| Compound | Space group | System | observed | Method | Remark | Result |
|---|---|---|---|---|---|---|
| trigonal Ga2AlSb3 | P3m1, No. 156 | (11-20) surface, 6.6 Å film | - | GGA-PBE | - | surface electron affinity (EA) 4.59 eV |
| monoclinic hafnium titanate | P2_1/c, No. 14 | (010) surface, 9.5 Å film | - | GGA-PBE | - | surface electron affinity (EA) 4.58 eV |
| WSSe | - | sheet, +1.6% biaxial strain in its plane | - | GGA-PBEsol | doubtful | electron affinity (EA) 3.75 eV |
| rhombohedral Ga2TeSe | R3m, No. 160 | ultrathin sheet, 1 layer | - | PBEsol+D3 | doubtful | surface electron affinity (EA) 3.60 eV |
| zinc-blende CuCl | F-43m | (110) surface, 16.9 Å film | - | GGA-PBE | - | surface electron affinity (EA) 3.94 eV |
| PdSeS | Pca21 | (010) surface, 5.7 Å film | - | optB88-vdW | - | surface electron affinity (EA) 4.56 eV |
| HgTe | P3221 | (10-10) surface, 15.1 Å film | HgTe (F-43m): surface electron affinity = 5.5 eV | PBE+D3(BJ) | - | surface electron affinity (EA) 4.15 eV |
| orthorhombic GaAlN2 | Pmc2_1, No. 26 | (010) surface, 16.5 Å film | - | HSE06@PBE | - | surface electron affinity (EA) 3.21 eV |
| cubic BAs | F-43m | (110) surface, 8.5 Å film | - | GGA-PBEsol | - | surface electron affinity (EA) 4.84 eV |
| SnGeSeTe | R3m | (11-20) surface, 8.4 Å film | - | HSE06@PBE | - | surface electron affinity (EA) 3.85 eV |
| Sn2Pt2Se5S3 | - | ultrathin sheet | - | GGA-PBEsol | doubtful: the reference from which the result counts may be unsound | electron affinity (EA) 4.58 eV |
| trigonal InGaSe2 | P-3m1, No. 164 | ultrathin sheet, 2 layers | - | r2SCAN+rVV10 | - | surface electron affinity (EA) 4.21 eV |
| GaAl2P3 | P3m1 | (11-20) surface, 5.8 Å film | - | GGA-PBE | - | surface electron affinity (EA) 5.12 eV |
| Sn4MgCd3O8 | - | sheet | - | r²SCAN | doubtful | electron affinity (EA) 3.67 eV |
| 1T-tin diselenide | - | ultrathin sheet, 3 layers | SnSe2 (P-3m1): surface electron affinity = 5.18 eV (n-type) | PBE+D3(BJ) | - | surface electron affinity (EA) 5.24 eV |
| monoclinic In2GaAlN4 | Cm, No. 8 | (010) surface, 5.0 Å film | - | HSE06@PBE | - | surface electron affinity (EA) 4.41 eV |
| diamond cubic silicon | Fd-3m, No. 227 | (001) surface, 9.5 Å film, hydrogen-capped | - | HSE | - | surface electron affinity (EA) 3.54 eV |
| GaNbO4 | Cmmm | (010) surface, 13.4 Å film | - | GGA-PBE | - | surface electron affinity (EA) 5.45 eV |
| zincblende indium phosphide | - | (110) surface, 18.7 Å film | surface electron affinity = 4.38 eV (single crystal, (110) face, photoelectric threshold minus gap) | GGA-PBEsol | - | surface electron affinity (EA) 4.25 eV |
| MoSTe | - | neutral Te-on-S antisite in a sheet, 36-atom cell | - | HSE | doubtful | electron affinity (EA) 3.27 eV |
| trigonal SbPbAsO6 | P312, No. 149 | (11-20) surface, 5.2 Å film | - | GGA-PBE | - | surface electron affinity (EA) 4.00 eV |
| rhombohedral cadmium chloride | R-3m, No. 166 | ultrathin sheet, 3 layers | - | HSE06@PBE | - | surface electron affinity (EA) 3.90 eV |
| monoclinic Hf2ZrS2Se4 | Cm, No. 8 | ultrathin sheet, 1 layer | - | TPSS | - | surface electron affinity (EA) 5.03 eV |
| Cu2O | Pn-3m | (111) surface, 9.8 Å film | Cu2O (cuprite, Pn-3m): surface electron affinity = 3.1 eV (300 K, approximate value) | GGA-PBEsol | - | surface electron affinity (EA) 4.35 eV |
| trigonal ZnHgSSe | P3m1, No. 156 | (11-20) surface, 4.1 Å film | - | PBE+D3(BJ) | - | surface electron affinity (EA) 3.94 eV |
| LiGaSe2 | I-42d | (110) surface, 4.2 Å film | - | GGA-PBEsol | - | surface electron affinity (EA) 3.51 eV |
| Ga2BiSbTe6 | - | ultrathin sheet | - | PW91 | - | electron affinity (EA) 4.56 eV |
| Ge2AsP | - | ultrathin sheet | - | PBE+D3(BJ) | - | electron affinity (EA) 3.71 eV |
| 4H-silicon carbide | P6_3mc, No. 186 | (10-10) surface, 8.0 Å film, hydrogen-capped | - | HSE06@PBE | - | surface electron affinity (EA) 1.86 eV |
| trigonal Al3PAs2 | P3m1, No. 156 | (11-20) surface, 6.0 Å film | - | GGA-PBE | - | surface electron affinity (EA) 5.06 eV |
| SnGeSSe | - | ultrathin sheet | - | rev-vdW-DF2 | doubtful | electron affinity (EA) 3.51 eV |
| zincblende gallium antimonide | F-43m, No. 216 | (110) surface, 4.3 Å film | surface electron affinity = 4.06 eV (single crystal, (110) face, photoelectric threshold minus gap) | GGA-PBE | - | surface electron affinity (EA) 3.62 eV |